formula, symmetry, theory, result
InLaS3, Pnma, r²SCANh, cell volume (20 atoms) 442.0 Å³
V2Nb4CN, P-3m1, PBEsol, volume of the conventional unit cell (Z = 1) 110.4 Å³
AlZn4Rh5, P4/mmm, r2SCAN, unit cell volume (10 atoms) 132.6 Å³
Ag2HgSnSe3Te, Cm, r2SCAN, unit cell volume 472.5 Å³; number of formula units Z 2; volume per atom 29.53 Å³